{"formula": "RuCo₄Cu₃", "sg": "Pmmm, No. 47", "xc": "SOGGA", "remark": "another spin order may be lower", "net magnetic moment [μB/formula unit]": 7.69}